InGaAlAs3 (P3m1) | DFT (PBEsol) | unit-cell volume: 147.3 Å³ | number of formula units Z: 1
BiSbSTe2 (R3m) | SevenNet-0+D3(BJ) (machine-learned potential) | unit cell volume (hexagonal axes, Z = 3): 446.5 Å³
1T-TaTe2 (P-3m1) | HSE06+D3(BJ) | unit cell volume: 73.17 Å³ | number of formula units Z: 1 | volume per atom: 24.39 Å³
WMoTe4 (Pmn21) | r²SCAN+D3(BJ) | cell volume: 311.5 Å³ | number of formula units Z: 2 | volume per atom: 25.96 Å³
wurtzite cadmium sulphide | DFT (PBEsol) | cell volume V (4 atoms): 99.27 Å³
Mg₂Si₂AsP₃ (C2) | DFT (r2SCAN) | unit cell volume: 343.2 Å³ | number of formula units Z: 2 | volume per atom: 21.45 Å³
InTlTeSe (Ima2) | DFT (r2SCAN) | unit-cell volume (Z = 4): 505.9 Å³
Cs₂RuAsH₆ (P-3m1) | DFT (r2SCAN) | volume of the unit cell (Z = 1): 176.5 Å³